Calculated properties

Q: What does r²SCAN give for tetragonal Al2CuIr3Zn2 (P4/mmm)?
A: The cell volume (Z = 1) is 105.4 Å³ and the volume per atom is 13.17 Å³.

Q: What does r²SCAN give for tetragonal PdS?
A: The unit cell volume is 278.2 Å³ and the number of atoms in the cell is 16.

Q: What does HSE06+D3 give for cubic PtRb8Te3 (Pm-3m)?
A: The cell volume V (12 atoms) is 545.4 Å³ and the volume per atom is 45.45 Å³.

Q: What does r2SCAN+U give for triclinic Mn8O40Si15Ti (P-1)?
A: The unit-cell volume (64 atoms) is 633.0 Å³.

Task: estimate the r2SCAN+rVV10 result for tetragonal I2Zn (I4_1/acd).
Answer: volume of the unit cell 3494 Å³ and number of formula units Z 32

Task: estimate the r²SCAN result for hexagonal RuTe2Ti6 (P-62m).
Answer: conventional cell volume (Z = 1) 160.5 Å³ and volume per atom 17.83 Å³

Q: What does SevenNet-l3i5 (machine-learned potential) give for tetragonal Al4BaPbTe8 (P422)?
A: The unit cell volume is 487.3 Å³, the number of formula units Z is 1 and the volume per atom is 34.81 Å³.

Q: What does DFT-LDA give for hexagonal Cu6SbSn (P-6m2)?
A: The unit cell volume (8 atoms) is 110.0 Å³.

Task: estimate the GGA-PBEsol result for tetragonal Co2Fe2Ga2NiPt (P-4m2).
Answer: unit-cell volume 95.50 Å³, number of atoms in the cell 8 and volume per atom 11.94 Å³

Task: estimate the HSE result for orthorhombic IIn (Cmcm).
Answer: cell volume V 309.0 Å³ and number of atoms in the cell 8

Q: What does optB86b-vdW give for orthorhombic PtSi (Pnma)?
A: The cell volume is 121.8 Å³ and the number of formula units Z is 4.

Task: estimate the r²SCAN result for Ti2SiN (P63/mmc).
Answer: conventional cell volume (Z = 2) 97.84 Å³ and volume per atom 12.23 Å³

Task: estimate the r²SCAN result for tetragonal AgBa2InO4 (P4/mmm).
Answer: conventional cell volume (8 atoms) 148.7 Å³

Task: estimate the DFT-LDA result for tetragonal AgCa2Cd (P4/mmm).
Answer: cell volume V 96.24 Å³, number of formula units Z 1 and volume per atom 24.06 Å³

Task: estimate the HISS result for trigonal Ge6MoSi5 (P3m1).
Answer: unit cell volume (Z = 1) 254.6 Å³ and volume per atom 21.22 Å³

Task: estimate the r2SCAN+rVV10 result for monoclinic Cd3Mg2S4Te (Cm).
Answer: unit cell volume 511.0 Å³, number of formula units Z 2 and volume per atom 25.55 Å³

Q: What does GGA-PBEsol give for tetragonal KLaO6Zr2 (P4/mmm)?
A: The volume of the conventional unit cell (10 atoms) is 139.2 Å³ and the volume per atom is 13.92 Å³.

Task: estimate the r²SCAN result for rhombohedral Al5As3In2Sb4 (R3m).
Answer: volume of the conventional unit cell (hexagonal axes, 42 atoms) 1183 Å³

Task: estimate the r2SCAN+rVV10 result for monoclinic Bi2Cs2In2O (C2/m).
Answer: unit cell volume 479.2 Å³ and number of atoms in the cell 14

Q: What does r²SCAN give for D03 Ta3W (Fm-3m)?
A: The unit cell volume is 277.9 Å³ and the number of atoms in the cell is 16.

Task: estimate the DFT-LDA result for K2SnH6 (P-3m1).
Answer: conventional cell volume 116.3 Å³ and number of formula units Z 1

Task: estimate the r²SCAN result for tetragonal CuNi3Sc2Si4 (P-4m2).
Answer: unit cell volume 138.9 Å³ and number of atoms in the cell 10

Task: estimate the GGA-PBEsol result for trigonal CTiW (P3m1).
Answer: unit cell volume (Z = 1) 36.94 Å³

Q: What does SevenNet-0 (machine-learned potential) give for tetragonal AgLa4Ni8PtSb6 (I-42m)?
A: The volume of the conventional unit cell (40 atoms) is 793.3 Å³.